Computed values

PBEsol run on Sc₃Co₂Zn (#123) finished: mean atomic volume = 15.7 Å3/atom
PBEsol run on TaMoVCrC₂ (#99) finished: electronic DOS in a window of about ±0.2 eV centered on the Fermi energy = 0.523 states/eV per atom, Voigt–Reuss–Hill shear modulus = 166.8 GPa, Young's modulus (Voigt–Reuss–Hill average) = 419.0 GPa, elastic stiffness c11 = 494.7 GPa, elastic stiffness c12 = 243.4 GPa, elastic stiffness c13 = 146.0 GPa
r2SCAN+U run on Li₂HgMnCl₆ (#146) finished: energy above hull (E_hull) = 32 meV/atom, mass per unit volume = 3.75 g/cc, E_form (SOC) = -1.517 eV per atom
r²SCAN run on zinc selenite (#61) finished: G-modulus = 26.8 GPa, Young's modulus = 69.4 GPa, Poisson's coefficient ν = 0.30, mass per unit volume = 4.73 g/cc, inverse volume compressibility = 45.6 GPa, universal anisotropy index (5G_V/G_R + K_V/K_R − 6) = 2.3 [measured: ZnSeO3 (β): density = 4.71 g/cm³]
r2SCAN+U run on AgCuInF₆ (#15) finished: mean Bader basin volume V_Bader of Ag = 20.4 Å3, mean Bader basin volume V_Bader of Cu = 9.0 Å3, mean Bader basin volume V_Bader of In = 11.5 Å3, mean Bader basin volume V_Bader of F = 15.0 Å3
r²SCAN run on Th₂Zn (#140) finished: DOS at the Fermi level = 0.91 per eV per atom
r²SCAN run on ScCu₄Zn (#216) finished: heat of formation = -0.23 eV per atom
r²SCAN run on Tl₄TeO₅ (#2) finished: computed energy band gap = 1.57 eV
r²SCAN run on NaCeO(AsO₄) (#15) finished: ⟨q_Bader⟩(Na) = 0.91 e, ⟨q_Bader⟩(Ce) = 2.45 e, ⟨q_Bader⟩(As) = 2.83 e, ⟨q_Bader⟩(O) = -1.24 e
r²SCAN run on SrCuF₆ (#2) finished: elastic constant C11 = 108 GPa, elastic constant C12 = 42.5 GPa, elastic constant C13 = 29.0 GPa, elastic constant C22 = 66.2 GPa, elastic constant C23 = 50.9 GPa, elastic constant C33 = 85.9 GPa
PET-OMat-S (machine-learned potential) run on HfTi₂GaB (#123) finished: lowest zone-center optical phonon frequency (negative if imaginary) = 110.2 cm^-1
HSE06 run on amorphous Si92Sc8 oxynitride with 40% N (remark: a learned potential made the glass) finished: computed bandgap energy with band tails included = 4.063 eV
r²SCAN run on MnPt₉Al₂ (#123) finished: DOS at E_F with SOC = 0.78 per eV per atom, atomization energy per atom with SOC = 5.35 eV per atom
r²SCAN run on HfNi₄Al₃ (#166) finished: G-modulus = 59.3 GPa, Young's modulus = 159 GPa, Poisson's coefficient ν = 0.34, mass per unit volume = 7.99 g/cc, inverse volume compressibility = 171 GPa, universal anisotropy index (5G_V/G_R + K_V/K_R − 6) = 1.6
r²SCAN run on Ga8Al4AsPSb10 (Cm) finished: average nearest-neighbor distance around As (CN = 4) = 2.565 Å, average nearest-neighbor distance around P (CN = 4) = 2.494 Å
r2SCAN+U run on SrLaFeO4 (I4mm) finished: mean Bader basin volume V_Bader of Sr = 16.0 Å3, mean Bader basin volume V_Bader of La = 18.4 Å3, mean Bader basin volume V_Bader of Fe = 7.2 Å3, mean Bader basin volume V_Bader of O = 13.4 Å3
r²SCAN run on La₂CuN₂F₂ (#139) finished: Fermi-level DOS projected onto La 5d orbitals (per eV per La atom) = 0.077, Fermi-level DOS projected onto La 4f orbitals (per eV per La atom) = 0.017, Fermi-level DOS projected onto Cu 3d orbitals (per eV per Cu atom) = 0.19, Fermi-level DOS projected onto N 2p orbitals (per eV per N atom) = 0.14, Fermi-level DOS projected onto F 2p orbitals (per eV per F atom) = 0.005
PBEsol run on PdPtIn2 (Fm-3m) finished: elastic stiffness c44 = 53.41 GPa, Hill-averaged Poisson ratio = 0.409
r2SCAN+rVV10 run on MgZrSb2 (Imm2) finished: plasma energy = 2.32 eV, r.m.s. Fermi speed = 4.98 ×10⁵ m/s, λ × ρ_0 = 48.9 ×10⁻¹⁶ Ω m², minimum plasma frequency = 1.95 eV, ħω_p (max) = 2.62 eV, ρλ product along the best axis = 39.2 ×10⁻¹⁶ Ω m²
r2SCAN+rVV10 run on Rb₂PuBr₆ (#128) finished: nearest-neighbour bond length d(Pu–Br) = 2.74 Å, nearest-neighbour bond length d(Rb–Br) = 3.54 Å
r2SCAN and r2SCAN+rVV10 run on AgZn₂AlTe₄ (#121) finished: largest electro-optic tensor element r_ij = 4.44 pm/V, (n³r)_max = 97.0 pm/V, maximum electro-optic figure of merit n³r/ε (ε along the field) = 9.60 pm/V
r2SCAN+rVV10 shifted to the HSE06 gap run on Cs₂SeCl₄ (#139) finished: real part of the refractive index at 589 nm with the electric field perpendicular to c = 1.98, index of refraction along c at a wavelength of 589 nm = 1.60
r²SCAN run on ScV2Al20 (Fd-3m) finished: mass per unit volume = 3.10 g/cc, energy relative to competing phases = 17 meV/atom, atomization energy per atom = 3.89 eV per atom, DOS at the Fermi level = 0.33 per eV per atom
r²SCAN run on ordered Ta₀.₅Nb₂.₅Sn (#115) finished: Fermi-level DOS projected onto Ta 5d orbitals (per eV per Ta atom) = 1.29, Fermi-level DOS projected onto Nb 4d orbitals (per eV per Nb atom) = 1.34, Fermi-level DOS projected onto Sn 5s orbitals (per eV per Sn atom) = 0.030, Fermi-level DOS projected onto Sn 5p orbitals (per eV per Sn atom) = 0.29